{"formula": "monoclinic ordered In₀.₅Ga₀.₅N", "sg": "Cm", "xc": "PET-MAD-S 1.6 (machine-learned potential)", "unit-cell volume (24 atoms) [Å³]": 319.4}
{"formula": "wittichenite BiCu₃S₃", "xc": "r2SCAN-L", "volume of the conventional unit cell (28 atoms) [Å³]": 542.6}
{"formula": "monoclinic AlNO₄", "sg": "P2₁", "xc": "MACE-MPA-0 (machine-learned potential)", "volume of the conventional unit cell [Å³]": 140.1, "number of formula units Z": 2, "volume per atom [Å³]": 11.67}
{"formula": "hexagonal AcGa₂Ir₃", "sg": "P6/mmm", "xc": "DFT-r2SCAN", "volume of the conventional unit cell (6 atoms) [Å³]": 108.9, "volume per atom [Å³]": 18.15}
{"formula": "tetragonal Co₃In₂P₄", "sg": "P4̄m2", "xc": "r2SCAN+rVV10", "cell volume (9 atoms) [Å³]": 161.3, "volume per atom [Å³]": 17.92}
{"formula": "tetragonal PdSe₃Si", "sg": "P4/mnc", "xc": "r2SCAN+rVV10", "unit cell volume (40 atoms) [Å³]": 962.0, "volume per atom [Å³]": 24.05}
{"formula": "hexagonal RbSe₂Yb", "sg": "P6₃/mmc", "xc": "PET-OMat-S (machine-learned potential)", "unit cell volume [Å³]": 241.3, "number of formula units Z": 2}
{"formula": "full-Heusler AlCo₂Mn", "xc": "MACE-MPA-0 (machine-learned potential)", "unit cell volume [Å³]": 187.3, "number of atoms in the cell": 16}
{"formula": "cubic cesium lead bromide", "sg": "Pm3̄m", "xc": "DFT (LDA)", "unit cell volume [Å³]": 190.6, "number of atoms in the cell": 5, "volume per atom [Å³]": 38.12}
{"formula": "La2ZnHgHf2As6", "sg": "Pm", "xc": "r2SCAN+D3(BJ)-ATM", "volume of the conventional unit cell [Å³]": 277.1, "number of formula units Z": 1}
{"formula": "orthorhombic Cu₂O₃Si", "sg": "Pnma", "xc": "DFT-r2SCAN", "volume of the conventional unit cell [Å³]": 285.4, "number of formula units Z": 4}
{"formula": "monoclinic BiP₉", "sg": "P2₁/c", "xc": "DFT-HSE06", "conventional cell volume [Å³]": 1112, "number of formula units Z": 4}